Calculated properties

r2SCAN+U gives the (100) surface of Ni2GeO4 (Fd-3m) (atoms: as cut, against: GaAs) a surface ionization potential (semilocal DFT) of 6.85 eV, a surface electron affinity at the semilocal level of 4.03 eV, a semilocal CBO vs. GaAs of 0.12 eV, a hole barrier ΔEv from GaAs with a semi-local functional of 1.73 eV and a minimum band offset relative to GaAs (semilocal DFT) of 0.12 eV.